DFT results

Calculations on trigonal Bi4GeTe6S (P-3m1) with r²SCAN+rVV10 shifted to the HSE06 gap yield a calculated absorption edge offset above E_g of 0.22 eV, a direct absorption onset at α = 10 μm⁻¹ of 1.41 eV, an α at 589 nm (direct transitions only) of 70 per μm and a maximum theoretical PV efficiency for a 0.5-micrometer-thick absorber (direct absorption only) of 22.0 %.

Calculations on SrZnZr2N4 (Cmcm) with r²SCAN shifted to the HSE06 gap yield a calculated absorption edge offset above E_g of 0.46 eV, a direct absorption onset at α = 10 μm⁻¹ of 2.81 eV, an α at 589 nm (direct transitions only) of 4.8 per μm and a maximum theoretical PV efficiency for a 0.5-micrometer-thick absorber (direct absorption only) of 19.1 %.

With r²SCAN+rVV10 shifted to the HSE06 gap, we obtain for tetragonal Sr4SiAs4 (P42/nmc) a calculated absorption edge offset above E_g of 0.54 eV, a direct absorption onset at α = 10 μm⁻¹ of 1.99 eV, an α at 589 nm (direct transitions only) of 12 per μm and a maximum theoretical PV efficiency for a 0.5-micrometer-thick absorber (direct absorption only) of 20.0 %.

With r²SCAN shifted to the HSE06 gap, we obtain for Rb2Pd3HfS6 (Fmmm) a calculated absorption edge offset above E_g of 0.53 eV, a direct absorption onset at α = 10 μm⁻¹ of 2.84 eV, an α at 589 nm (direct transitions only) of 0.00 per μm and a maximum theoretical PV efficiency for a 0.5-micrometer-thick absorber (direct absorption only) of 8.0 %.

With r²SCAN shifted to the HSE06 gap, we obtain for IrN2 (P21/c) a calculated absorption edge offset above E_g of 0.68 eV, a direct absorption onset at α = 10 μm⁻¹ of 2.07 eV, an α at 589 nm (direct transitions only) of 12 per μm and a maximum theoretical PV efficiency for a 0.5-micrometer-thick absorber (direct absorption only) of 14.8 %.

Calculations on triclinic C12H10Br3N2Sb (P-1) with r²SCAN+rVV10 shifted to the HSE06 gap yield a calculated absorption edge offset above E_g of 0.09 eV, a direct absorption onset at α = 10 μm⁻¹ of 3.25 eV, an α at 589 nm (direct transitions only) of 0.00 per μm and a maximum theoretical PV efficiency for a 0.5-micrometer-thick absorber (direct absorption only) of 9.8 %.

With r²SCAN+U+rVV10 shifted to the HSE06 gap, we obtain for rhombohedral Mn3NiO8 (R-3m) a calculated absorption edge offset above E_g of 0.17 eV, a direct absorption onset at α = 10 μm⁻¹ of 3.19 eV, an α at 589 nm (direct transitions only) of 0.00 per μm and a maximum theoretical PV efficiency for a 0.5-micrometer-thick absorber (direct absorption only) of 8.1 %.

Calculations on orthorhombic Pb3RaSe4 (Cmmm) with r²SCAN+rVV10 shifted to the HSE06 gap yield a calculated absorption edge offset above E_g of 0.22 eV, a direct absorption onset at α = 10 μm⁻¹ of 2.14 eV, an α at 589 nm (direct transitions only) of 8.8 per μm and a maximum theoretical PV efficiency for a 0.5-micrometer-thick absorber (direct absorption only) of 27.2 %.

With r²SCAN shifted to the HSE06 gap, we obtain for trigonal ZnHg2S3 (P3m1) a calculated absorption edge offset above E_g of 0.03 eV, a direct absorption onset at α = 10 μm⁻¹ of 2.27 eV, an α at 589 nm (direct transitions only) of 8.6 per μm and a maximum theoretical PV efficiency for a 0.5-micrometer-thick absorber (direct absorption only) of 29.9 %.

Calculations on tetragonal BiGaIr2Nb2 (I-42d) with r²SCAN shifted to the HSE06 gap yield a calculated absorption edge offset above E_g of 0.43 eV, a direct absorption onset at α = 10 μm⁻¹ of 1.99 eV, an α at 589 nm (direct transitions only) of 24 per μm and a maximum theoretical PV efficiency for a 0.5-micrometer-thick absorber (direct absorption only) of 20.8 %.

Calculations on BiAsTeSe2 (R3m) with r²SCAN+rVV10 shifted to the HSE06 gap yield a calculated absorption edge offset above E_g of 0.37 eV, a direct absorption onset at α = 10 μm⁻¹ of 1.46 eV, an α at 589 nm (direct transitions only) of 67 per μm and a maximum theoretical PV efficiency for a 0.5-micrometer-thick absorber (direct absorption only) of 18.5 %.

With r²SCAN+rVV10 shifted to the HSE06 gap, we obtain for monoclinic LaCa2NaSe4 (P2/m) a calculated absorption edge offset above E_g of 1.01 eV, a direct absorption onset at α = 10 μm⁻¹ of 3.46 eV, an α at 589 nm (direct transitions only) of 0.00 per μm and a maximum theoretical PV efficiency for a 0.5-micrometer-thick absorber (direct absorption only) of 2.8 %.

With r²SCAN+rVV10 shifted to the HSE06 gap, we obtain for monoclinic ZrMnSe3 (P21/m) a calculated absorption edge offset above E_g of 0.10 eV, a direct absorption onset at α = 10 μm⁻¹ of 1.71 eV, an α at 589 nm (direct transitions only) of 27 per μm and a maximum theoretical PV efficiency for a 0.5-micrometer-thick absorber (direct absorption only) of 26.2 %.

Calculations on orthorhombic RuGd3O7 (Cmcm) with r²SCAN shifted to the HSE06 gap yield a calculated absorption edge offset above E_g of 0.07 eV, a direct absorption onset at α = 10 μm⁻¹ of 2.83 eV, an α at 589 nm (direct transitions only) of 0.00 per μm and a maximum theoretical PV efficiency for a 0.5-micrometer-thick absorber (direct absorption only) of 13.6 %.

With r²SCAN+rVV10 shifted to the HSE06 gap, we obtain for monoclinic PSeBr (P21/c) a calculated absorption edge offset above E_g of 0.20 eV, a direct absorption onset at α = 10 μm⁻¹ of 3.34 eV, an α at 589 nm (direct transitions only) of 0.00 per μm and a maximum theoretical PV efficiency for a 0.5-micrometer-thick absorber (direct absorption only) of 7.5 %.

With r²SCAN+rVV10 shifted to the HSE06 gap, we obtain for orthorhombic TiBeRb2Se4 (Fddd) a calculated absorption edge offset above E_g of 0.23 eV, a direct absorption onset at α = 10 μm⁻¹ of 3.37 eV, an α at 589 nm (direct transitions only) of 0.00 per μm and a maximum theoretical PV efficiency for a 0.5-micrometer-thick absorber (direct absorption only) of 7.3 %.